Computed values

When an Ag substitutional on Mg (Ag_Mg) (site 1 of 3) in Mg3CdZn4S8 [P3m1] (1 in every 9 substituted) is calculated with DFT (r2SCAN), the substitution energy E_sub is 4.2 eV.
We ran DFT (r2SCAN) on SrCa2Ge4 [Immm] and found that its interband ε2 at 3 eV is 15 and its interband ε2 at 5 eV is 6.8.
We ran r2SCAN+rVV10 on Li substituting for Be in Sr3BeN2O [P4/mmm] (1 in 4) (remark: doubtful: the moment doesn't fit the electron count, so bands are partly filled on this k-mesh) and found that its net spin magnetic moment per cell is 0.556 μB and its largest single-site spin moment (m_max) is 0.160 μB.
We ran r2SCAN+U on Ba5V5O14 [C2/m] and found that its volume is 15 Å3/atom.
We ran r2SCAN+rVV10 on Na2AgPaCl8 [P2/m] and found that its volume is 27 Å3/atom.
When Ta3Nb [P4/mmm] is calculated with DFT (r2SCAN), the elastic constant C11 is 272 GPa, the elastic constant C12 is 154 GPa, the elastic constant C13 is 160 GPa, the elastic constant C33 is 269 GPa, the elastic constant C44 is 60.2 GPa and the elastic constant C66 is 55.7 GPa.
We ran DFT (r2SCAN) on SnHg2STe2 [C2/m] (fixed SnPb2STe2 cell) and found that its calculated bandgap is 0.0 eV.
When a C–B defect pair (C_Si–B_Si) in α-quartz silica is calculated with hybrid DFT (HSE06) (remark: the host may rearrange around B_Si–C_Si(+1)), the binding energy Eb (energy released on pairing) for EF at the VBM is 0.67 eV.
When HgZn3Se2Te2 [R3m] is calculated with DFT (PBEsol), the elastic modulus C44 is 18.31 GPa, the Poisson's ratio (Voigt–Reuss–Hill average) is 0.326, the longitudinal wave velocity of the polycrystalline aggregate is 3.542 km/s, the transverse elastic wave velocity in the polycrystal is 1.799 km/s and the Debye temperature from elastic constants is 201.0 K.
When LaMgInSn [Pmmm] is calculated with DFT (r2SCAN), the perceptual lightness L* is 85, the CIE a* is -1, the b* is 5 and the chroma (C*ab) is 5.
When Ga5Al3As8 [R3m] (R3m order with 25% unlike pairs) is calculated with DFT (r2SCAN), the formation energy per atom is -0.5 eV per atom.
We ran DFT (r2SCAN) on AgZn2AlO4 [I-42m] and found that its magnitude of e²qQ/h at the O site is 2.04 MHz and its highest O NQR frequency is 0.555 MHz.